DFT results

crystal & symmetry & theory & mixing enthalpy with respect to F4̄3m ZnS and F4̄3m HgS [meV/atom] \\
\hline
cubic zinc mercury sulfide Zn₃HgS₄ & No. 215 & Stillinger-Weber (force field) & 9.134 \\